Calculated properties

Calculations on SrCa2WO6 (R-3) with r2SCAN yield a magnitude of the O quadrupole coupling constant of 0.789 MHz and a max. NQR freq. (O) of 0.228 MHz.
Calculations on Cr2GaKO8 (C2/m) with r2SCAN yield a magnitude of the Ga quadrupole coupling constant of 3.72 MHz, a max. NQR freq. (Ga) of 1.89 MHz, a chromium electric field gradient (Vzz) of 1.04 ×10²¹ V/m², a η of the EFG at Cr of 0.29, a magnitude of the Cr quadrupole coupling constant of 3.78 MHz and a max. NQR freq. (Cr) of 1.91 MHz.
Calculations on NaK2Rb3I6 (C2/m) with r2SCAN+rVV10 yield a magnitude of the Na quadrupole coupling constant of 0.102 MHz and a max. NQR freq. (Na) of 0.056 MHz.
With r2SCAN, we obtain for AlGa2Ca (Cmcm) a magnitude of the Ga quadrupole coupling constant of 12.6 MHz, a max. NQR freq. (Ga) of 6.64 MHz, an aluminum electric field gradient (Vzz) of 0.44 ×10²¹ V/m², a η of the EFG at Al of 0.88, a magnitude of the Al quadrupole coupling constant of 1.56 MHz and a max. NQR freq. (Al) of 0.420 MHz.
With r2SCAN, we obtain for Al2CoV (P4/mmm) a magnitude of the Co quadrupole coupling constant of 39.1 MHz, a max. NQR freq. (Co) of 8.37 MHz, an aluminum electric field gradient (Vzz) of -0.77 ×10²¹ V/m², a η of the EFG at Al of 0.05, a magnitude of the Al quadrupole coupling constant of 2.74 MHz and a max. NQR freq. (Al) of 0.820 MHz.
With r2SCAN, we obtain for NH4BePO4 (Pna21) a magnitude of the Be quadrupole coupling constant of 0.146 MHz, a max. NQR freq. (Be) of 0.074 MHz, a phosphorus electric field gradient (Vzz) of -0.77 ×10²¹ V/m² and a η of the EFG at P of 0.78.
With r2SCAN, we obtain for NbHf2Ge (P4/mmm) a magnitude of the Nb quadrupole coupling constant of 72.4 MHz, a max. NQR freq. (Nb) of 12.1 MHz, a germanium electric field gradient (Vzz) of 1.14 ×10²¹ V/m², a η of the EFG at Ge of 0.00, a magnitude of the Ge quadrupole coupling constant of 5.39 MHz and a max. NQR freq. (Ge) of 0.899 MHz.
Calculations on CuHf2B2 (Cmmm) with r2SCAN yield a magnitude of the Cu quadrupole coupling constant of 18.9 MHz, a max. NQR freq. (Cu) of 9.50 MHz, a boron electric field gradient (Vzz) of 0.47 ×10²¹ V/m², a η of the EFG at B of 0.02, a magnitude of the B quadrupole coupling constant of 0.461 MHz and a max. NQR freq. (B) of 0.230 MHz.
With r2SCAN, we obtain for SnCaLiN (I4mm) a magnitude of the Ca quadrupole coupling constant of 6.97 MHz, a max. NQR freq. (Ca) of 1.49 MHz, a tin electric field gradient (Vzz) of -13.2 ×10²¹ V/m², a η of the EFG at Sn of 0.00, a nitrogen electric field gradient (Vzz) of 5.62 ×10²¹ V/m² and a η of the EFG at N of 0.00.
With r2SCAN+rVV10, we obtain for NaBiSnS3 (P21/m) a magnitude of the Bi quadrupole coupling constant of 42.2 MHz, a max. NQR freq. (Bi) of 7.02 MHz, a tin electric field gradient (Vzz) of -14.9 ×10²¹ V/m² and a η of the EFG at Sn of 0.39.
With r2SCAN, we obtain for SrK2F6 (P-1) a magnitude of the Sr quadrupole coupling constant of 57.2 MHz and a max. NQR freq. (Sr) of 9.35 MHz.
With r2SCAN, we obtain for GaZn2LaGe (Imm2) a magnitude of the Ga quadrupole coupling constant of 26.7 MHz, a max. NQR freq. (Ga) of 13.9 MHz, a germanium electric field gradient (Vzz) of -3.68 ×10²¹ V/m², a η of the EFG at Ge of 0.39, a magnitude of the Ge quadrupole coupling constant of 17.4 MHz and a max. NQR freq. (Ge) of 2.87 MHz.